Computed values

1. orthorhombic Sr₂SnSe₃F₂ (space group Pnma), F 1s core level, reference: LiF, in space group 225: r2SCAN binding energy shift 1.82 eV, initial state part of the shift 3.38 eV, screening part of the shift -1.56 eV